Computed values

With DFT-r2SCAN, we obtain for monoclinic Ir2EuBa3O9 in C2/c a magnetic moment of 5.00 μB per formula unit. Calculations on tetragonal Pb4Fe4LaCa in P4/mmm with DFT-r2SCAN (remark: another spin order may be lower) yield a magnetic moment of 11.71 μB per formula unit. With DFT-PBE, we obtain for orthorhombic Ni7Pt2Fe2Mn in Pmm2 (remark: another spin order may be lower) a magnetic moment of 14.71 μB per formula unit. With HSE06+D3, we obtain for trigonal CBi2 in P-3m1 a magnetic moment of 0.00 μB per formula unit. With DFT-PBEsol, we obtain for hexagonal NiPtFe6 in P-6m2 (remark: doubtful: it relaxed to a cell whose proportions differ from the given one's by over 8%; another spin order may be lower) a magnetic moment of 6.15 μB per formula unit. Calculations on Mg3Ag2Hg in P4/mmm with r2SCAN+rVV10 yield a magnetic moment of 0.00 μB per formula unit. Calculations on cubic Pd2ScGe in Fm-3m with DFT-r2SCAN yield a magnetic moment of 0.00 μB per formula unit. Calculations on Hg2AlCrF5 in Cmmm with r2SCAN+U yield a magnetic moment of 0.00 μB per formula unit. With PBE0, we obtain for ScGaO3 in C2/m a magnetic moment of 0.00 μB per formula unit. Calculations on orthorhombic As2TeS2 in Pnn2 with DFT-r2SCAN yield a magnetic moment of 0.00 μB per formula unit. With DFT-r2SCAN, we obtain for hexagonal AlBe2O2N in P63mc a magnetic moment of 0.00 μB per formula unit. With r2SCAN+rVV10, we obtain for hexagonal ScCsSe2 in P63/mmc a magnetic moment of 0.00 μB per formula unit. With DFT-r2SCAN, we obtain for W2O4(PO4) in P212121 a magnetic moment of 0.00 μB per formula unit. Calculations on Li4SbVO6 in C2/c with DFT-r2SCAN (remark: another spin order may be lower) yield a magnetic moment of 2.00 μB per formula unit. With LAK, we obtain for FeNi3Si2 in P-3m1 (remark: other calculations of this phase find no net moment) a magnetic moment of 2.50 μB per formula unit. With DFT-r2SCAN, we obtain for Sc12Co5Al in Immm a magnetic moment of 0.00 μB per formula unit. With DFT-r2SCAN, we obtain for NaMn2Ge2 in I4/mmm a magnetic moment of 0.00 μB per formula unit. Calculations on orthorhombic MoCeC2 in Pnma with DFT-PBE yield a magnetic moment of 0.00 μB per formula unit. With DFT-r2SCAN, we obtain for half-Heusler MnNiSb in F-43m a magnetic moment of 4.06 μB per formula unit. Calculations on CuMoO4-III in P-1 with DFT (LDA) (remark: not the ground state) yield a magnetic moment of 0.00 μB per formula unit. With DFT-r2SCAN, we obtain for Mn5Fe4As2Se5 in C2/m (remark: the magnetic order is undecided) a magnetic moment of 0.00 μB per formula unit. With DFT-PBEsol, we obtain for tetragonal CrNb2Ta2N5 in I4mm (remark: not the ground state) a magnetic moment of 2.62 μB per formula unit. With r2SCAN+rVV10, we obtain for monoclinic U2LiK2S6 in C2/m a magnetic moment of 3.00 μB per formula unit. With r2SCAN+rVV10, we obtain for trigonal IrTa9Sb2 in P-3c1 a magnetic moment of 0.00 μB per formula unit. Calculations on FeGaO3 in R32 with AM05 yield a magnetic moment of 0.00 μB per formula unit. With DFT-r2SCAN, we obtain for LiAg3O2 in Ibam a magnetic moment of 0.00 μB per formula unit. Calculations on tetragonal MgLi2Ge in P4/mmm with DFT-r2SCAN yield a magnetic moment of 0.00 μB per formula unit. Calculations on tetragonal Mn4SeTe3 in P4mm with r2SCAN+rVV10 yield a magnetic moment of 0.00 μB per formula unit. With r2SCAN+rVV10, we obtain for Cs9MgAs8Cl7 in P-42m a magnetic moment of 0.00 μB per formula unit. Calculations on rhombohedral Al4RhIr2Ti in R-3m with DFT-PBEsol (remark: not the ground state) yield a magnetic moment of 1.39 μB per formula unit. Calculations on cubic perovskite TaSrO3 with DFT-PBE yield a magnetic moment of 0.00 μB per formula unit. Calculations on Ni3Cu4Zn in P4mm with DFT-r2SCAN (remark: the magnetic order is undecided) yield a magnetic moment of 0.92 μB per formula unit.